Calculated properties

When IrSb (No. 194) is calculated with PET-OMAD-S (machine-learned potential), the standard entropy at 298.15 K is 79.86 J/(mol K).
When Pb₂SSe (No. 166) is calculated with PET-OMAD-S (machine-learned potential), the standard entropy at 298.15 K is 196.96 J/(mol K).
When LuTlSe₂ (No. 166) is calculated with PET-OMAD-S (machine-learned potential), the standard entropy at 298.15 K is 197.88 J/(mol K).
We ran DFT (PBEsol) on InAlO₂ (No. 194) and found that its standard entropy at 298.15 K is 73.72 J/(mol K).
When Ca₃Se₂Te (No. 164) is calculated with PET-OMAD-S (machine-learned potential), the standard entropy at 298.15 K is 223.14 J/(mol K).
We ran PET-OMAD-S (machine-learned potential) on MgScNO (No. 123) and found that its standard entropy at 298.15 K is 61.56 J/(mol K).
When TaV2N3 (R32) is calculated with DFT (PBEsol), the standard entropy at 298.15 K is 78.12 J/(mol K).
When IrPt (R-3m) is calculated with PET-OMAD-S (machine-learned potential), the standard entropy at 298.15 K is 74.86 J/(mol K).